Computed values

Crystal  Symmetry  Method  Long-wavelength limit of the optical refractive index n<sub>∞</sub>  Optical permittivity ε<sub>opt</sub>  RI at 589 nm  Optical birefringence (λ → ∞)  Birefringence at a wavelength of 589 nm  Direct-transition absorption onset at α = 1 × 10⁴ cm⁻¹ [eV]
WMo3Se4S4  P3m1  r2SCAN+rVV10 shifted to the HSE06 gap  3.55  12.6  4.42  0.776  1.523  1.79